First-principles data

Q: What does PBE give for fluorite CaF2?
A: The volume of the unit cell (Z = 4) is 166.9 Å³.

Task: estimate the LDA result for Ru2NiSi6 (P-3m1).
Answer: volume of the unit cell 126.2 Å³ and number of formula units Z 1

Q: What does PBEsol give for Ga4As3Bi (Pmm2)?
A: The volume of the unit cell is 197.5 Å³ and the number of atoms in the cell is 8.

Task: estimate the r2SCAN result for Sc2HgN (P6_3/mmc).
Answer: volume of the unit cell 133.4 Å³ and number of formula units Z 2

Task: estimate the LDA result for cubic Laves phase SrPd2 (Fd-3m).
Answer: volume of the unit cell (Z = 8) 455.6 Å³ and volume per atom 18.98 Å³

Task: estimate the HISS result for PdCo2Sn4 (C2/m).
Answer: volume of the unit cell (Z = 2) 251.9 Å³

Task: estimate the PBEsol result for Pb7STe6 (R-3m).
Answer: volume of the unit cell (hexagonal axes, 42 atoms) 1352 Å³

Task: estimate the SevenNet-0 (machine-learned potential) result for Cu5ZnO6 (P-3m1).
Answer: volume of the unit cell 116.0 Å³, number of formula units Z 1 and volume per atom 9.666 Å³

Q: What does PBEsol give for HgZnSeTe (Pmm2)?
A: The volume of the unit cell is 112.8 Å³ and the number of formula units Z is 1.

Q: What does r2SCAN give for Ge4TeSeS4 (P1)?
A: The volume of the unit cell is 343.7 Å³ and the number of atoms in the cell is 10.

Task: estimate the HSE06 result for ZnInAlO4 (Cmcm).
Answer: volume of the unit cell 322.3 Å³, number of formula units Z 4 and volume per atom 11.51 Å³

Q: What does r²SCAN+rVV10 give for C16Cl6F4 (P2_1/c)?
A: The volume of the unit cell (Z = 2) is 720.7 Å³ and the volume per atom is 13.86 Å³.

Task: estimate the AM05 result for Ba2TiNbO6 (P4/mmm).
Answer: volume of the unit cell 132.3 Å³ and number of atoms in the cell 10

Task: estimate the HSE06 result for Zn2SnTe4 (P-42m).
Answer: volume of the unit cell (Z = 1) 226.7 Å³

Task: estimate the r2SCAN result for BaGeO2 (R-3m).
Answer: volume of the unit cell (hexagonal axes, 72 atoms) 1541 Å³ and volume per atom 21.40 Å³

Task: estimate the PBE+U result for EuGe6C8 (Imm2).
Answer: volume of the unit cell (30 atoms) 424.8 Å³